{"formula": "Mn₂CdO₄", "sg": "I4₁/amd, No. 141", "xc": "hybrid DFT (HSE06)", "sizes of the largest moments within atomic spheres (Mn) [μB]": 3.35}
{"formula": "AgFe(SeO4)2", "sg": "C2/m", "xc": "hybrid DFT (HSE06)", "sizes of the largest moments within atomic spheres (Fe) [μB]": 4.06}